Rb2LiNiCl6 [P-3m1] by r2SCAN+U+rVV10 => unit cell volume (Z = 1) 237.0 Å³